{"formula": "Y5PAs4", "sg": "Immm", "xc": "DFT (PBEsol)", "mean atomic volume [Å^3/atom]": 23.4}
{"formula": "CuGa2Pd4Sc", "sg": "No. 123", "xc": "r2SCAN meta-GGA", "mean atomic volume [Å^3/atom]": 14.8}
{"formula": "Hf4S5Te3", "sg": "No. 6", "case": "under uniaxial strain of +1.6% in the [100] direction", "xc": "r2SCAN+D3(BJ)", "mean atomic volume [Å^3/atom]": 26.2}
{"formula": "BeS2TeZn2", "sg": "No. 156", "xc": "r2SCAN meta-GGA", "mean atomic volume [Å^3/atom]": 20.7}
{"formula": "Zr5Al", "sg": "Cmmm", "xc": "DFT (PBEsol)", "mean atomic volume [Å^3/atom]": 21.0}
{"formula": "AlGaMgSe2Te2", "sg": "No. 5", "xc": "r2SCAN+rVV10", "mean atomic volume [Å^3/atom]": 28.6}
{"formula": "Cs2HfO3", "sg": "No. 63", "xc": "r2SCAN meta-GGA", "mean atomic volume [Å^3/atom]": 21.5}
{"formula": "Cd2HgSe5Zn2", "sg": "No. 119", "xc": "r2SCAN meta-GGA", "mean atomic volume [Å^3/atom]": 26.4}
{"formula": "O4TaV", "sg": "No. 14", "xc": "r2SCAN+U", "mean atomic volume [Å^3/atom]": 11.1}
{"formula": "Mn4GaTl", "sg": "Cmmm", "xc": "DFT (PBEsol)", "mean atomic volume [Å^3/atom]": 12.9}
{"formula": "As2Ga3P", "sg": "No. 164", "xc": "r2SCAN meta-GGA", "mean atomic volume [Å^3/atom]": 18.2}
{"formula": "SSeZn2", "sg": "No. 115", "xc": "PET-OMat-S+D3(BJ) (machine-learned potential)", "mean atomic volume [Å^3/atom]": 21.0}
{"formula": "GaHf4In", "sg": "No. 65", "case": "under uniaxial strain of +1.2% in the [010] direction", "xc": "DFT (PBEsol)", "mean atomic volume [Å^3/atom]": 20.4}
{"formula": "Li2S4TaV", "sg": "No. 187", "xc": "r2SCAN meta-GGA", "mean atomic volume [Å^3/atom]": 15.3}
{"formula": "Mg2PbZnTe4", "sg": "Cm", "xc": "DFT (PBEsol)", "mean atomic volume [Å^3/atom]": 32.1}
{"formula": "GeRu5", "sg": "No. 10", "xc": "DFT (PBEsol)", "mean atomic volume [Å^3/atom]": 13.6}